compound & symmetry & method & result \\
\hline
LaPtSnH2 & P63/mmc & r²SCAN & conventional cell volume (Z = 2) 160.6 Å³ \\
HfZrSi2O8 & I-4m2 & optB88-vdW & conventional cell volume 262.3 Å³; number of atoms in the cell 24; volume per atom 10.93 Å³ \\